Calculated properties

Formula, Symmetry, System, Method, Remark, Result
CuC4NH3I, P-1, -, r2SCAN+rVV10, -, shortest C–H distance 1.08 angstrom; shortest C–N distance 1.33 angstrom; shortest Cu–N distance 2.00 angstrom; shortest Cu–I distance 2.59 angstrom
hexagonal Hf6CoAs2, P-62m, -, DFT-r2SCAN, -, real part ε1 of the complex permittivity for 633 nm light -1.0; ε2 at 633 nm 23
tetragonal BaZnCd3, I4mm, -, DFT-PBEsol, -, lowest zone-centre optic mode frequency (negative when imaginary) 56.34 1/cm
rhombohedral Na2LiCeI6, R3, -, r2SCAN+U, -, V/N 39 Å³/atom
Mn2WSi, Fm-3m, -, DFT-r2SCAN, -, C11 511 GPa; C12 194 GPa; C44 158 GPa
Cs3TiCl6, C2/c, -, r2SCAN+U+rVV10, -, electron density-of-states effective mass 8.1 m₀; CB effective density of states at 300 K 5.8e+20 per cm³; energy separation to the next conduction band of the same spin 0.00 eV; energy offset to the CBM of the other spin channel 0.61 eV; hole effective mass 38 m₀; hole density-of-states effective mass 7.6 m₀
Hf2Al3, Fdd2, "neutral Hf vacancy, Hf-rich", DFT-r2SCAN, -, defect formation energy 3.4 eV
tetragonal BeHg3Te4, I-42m, -, rMS-RPBEl, -, ΔHf -0.2 eV atom⁻¹
orthorhombic Bi2IrO5, Immm, -, r2SCAN+rVV10, -, ΔHf -1.0 eV atom⁻¹
trigonal KCaMoCl6, P-31c, -, r2SCAN + SOC, -, μ_orb of Mo (spins ∥ c) -0.056 Bohr magnetons; orbital moment μL of Mo with magnetisation parallel to [1 −1 0] -0.057 Bohr magnetons
tetragonal K2NiSnSe4, I4/mcm, -, DFT-r2SCAN, -, G 13 GPa; tensile modulus 34 GPa
monolayer ZrS3 in contact with TiN(110), -, -, r2SCAN+rVV10, the sheet didn't stay whole, unrelaxed work of adhesion 2.710 J m⁻²; out-of-plane spacing between the 2D layer and the electrode 2.319 angstrom; WF of the contact 3.055 eV; change in E_vac after adding the 2D layer 1.943 eV